{"compound": "ZnTe", "space_group": "F-43m", "system": "Al migration by the interstitial mechanism, zinc-blende, charge +3", "method": "HSE06", "remark": "In r2SCAN a form with the displaced host atom further from the guest, or the host further rearranged, lies up to 0.5 eV below the lowest compact form", "E_mig for 3D diffusion [eV]": 0.97}
{"compound": "Y2O3", "system": "hydrogen interstitial migration, bixbyite, q=+1", "method": "RPA+ on r2SCAN's orbitals", "remark": "this method missed its lab check", "barrier to long-range migration in 3D [eV]": 1.04}
{"compound": "SiGe", "space_group": "F-43m", "system": "zinc interstitial migration, ordered zinc-blende, q=0", "method": "r2SCAN", "E_mig for 3D diffusion [eV]": 1.04}
{"compound": "InGaZnO4", "system": "arsenic interstitial migration, ordered crystalline, q=+3", "method": "RPA+ on r2SCAN's orbitals", "remark": "this method missed its lab check", "[0 1 0] migration barrier [eV]": 1.43}
{"compound": "ZrN", "space_group": "Fm-3m", "system": "zinc–vacancy pair moving on the zirconium sublattice, rock-salt", "method": "r2SCAN", "remark": "The lowest form has the vacancy as far from the guest as the definition allows, so they may repel, and be kept together only by the definition", "E_mig for 3D diffusion [eV]": 3.58, "highest transition state energy for dopant hopping [eV]": 0.52}
{"compound": "Ti", "space_group": "P63/mmc", "system": "boron interstitial migration, hcp", "method": "r2SCAN", "migration energy for two-dimensional diffusion in the (0 0 1) plane [eV]": 1.26, "upper limit of the migration energy for three-dimensional diffusion [eV]": 1.34}
{"compound": "HfO2", "system": "Mn migration by the interstitial mechanism, polar orthorhombic, charge 0, unpaired electrons: 1", "method": "r2SCAN", "remark": "If the spin changes on the way, to 3 unpaired electrons, the barrier in r2SCAN could be as low as 1.61 eV; If the spin changes on the way, to 3 unpaired electrons, the barrier in HSE06 could be as low as 1.47 eV; this method missed its lab check", "[0 0 1] migration barrier [eV]": 2.19}
{"compound": "WS2", "system": "N migration by the interstitial mechanism, bulk 2H, charge 0, unpaired electrons: 1", "method": "RPA+ on HSE06's orbitals", "remark": "The program warned of gap_may_close and lost_moment; this method missed its lab check", "barrier height for (0 0 1) in-plane migration [eV]": 2.89}
{"compound": "TiO2", "space_group": "I41/amd", "system": "Cl migration by the vacancy mechanism, anatase, on O's site, paired with a vacancy of O, charge +3", "method": "HSE06", "remark": "The r2SCAN search in 96 sites also met a path whose top is at only about 1.5 eV", "E_mig for 3D diffusion [eV]": 1.87, "highest transition state energy for dopant hopping [eV]": 1.40}
{"compound": "Mg2Rh5GeB2", "space_group": "P4/mbm", "system": "rhodium interstitial migration, path: the easiest", "method": "r2SCAN on a learned potential's paths", "E_mig [eV]": 0.23}
{"compound": "GaAs", "system": "boron–vacancy pair moving on the gallium sublattice, zinc-blende, q=-3", "method": "r2SCAN", "remark": "this method missed its lab check", "barrier to long-range migration in 3D [eV]": 2.94}
{"compound": "NiAs-type IrSn", "system": "vacancy-mediated iridium self-diffusion, path: the easiest", "method": "r2SCAN on a learned potential's paths", "E_mig [eV]": 2.28}
{"compound": "Ga2O3", "system": "vacancy-mediated oxygen self-diffusion, β-phase, q=+2", "method": "RPA+ on HSE06's orbitals", "remark": "not checked against measurements", "single-hop diffusion barrier at the second-shortest hop distance of 2.65 Å [eV]": 1.80}
{"compound": "GaP", "system": "titanium interstitial migration, zinc-blende, q=+1, unpaired electrons: 3", "method": "HSE06", "barrier to long-range migration in 3D [eV]": 1.82}
{"compound": "BN", "system": "helium interstitial migration, zinc-blende, q=0", "method": "HSE06", "remark": "this method missed its lab check", "barrier to long-range migration in 3D [eV]": 2.40}
{"compound": "GaN", "system": "yttrium–vacancy pair moving on the gallium sublattice, wurtzite, q=-3", "method": "RPA+ on HSE06's orbitals", "remark": "this method missed its lab check", "barrier height for (0 0 1) in-plane migration [eV]": 2.60}